crystal & symmetry & method & maximum longitudinal piezoelectric stress coefficient [C m⁻²] & maximum longitudinal piezoelectric coefficient d33 [pC/N] & largest shear component of the piezoelectric tensor dij [pC/N] & hydrostatic piezoelectric charge coefficient [pC/N] & max. clamped-film piezoelectric constant e31,f [C m⁻²] \\
\hline
MgNiP2O7 & P1, #1 & r²SCAN+U & 0.83 & 9.2 & 18.4 & 1.8 & 1.20 \\